Calculated properties

Na₂CdO₂ in C2/c by PBEsol → unit-cell volume (Z = 4) 299.6 Å³